First-principles data

At the r2SCAN level, Mg2Al17 (R-3m, rhombohedral) shows an imaginary part of the dielectric constant due to interband transitions at 0.5 eV of 259, an imaginary part of the dielectric constant due to interband transitions at 0.75 eV of 124, an imaginary part of the dielectric constant due to interband transitions at 1 eV of 78, an imaginary part of the dielectric constant due to interband transitions at 1.25 eV of 57, an imaginary part of the dielectric constant due to interband transitions at 1.5 eV of 42 and an imaginary part of the dielectric constant due to interband transitions at 2 eV of 23.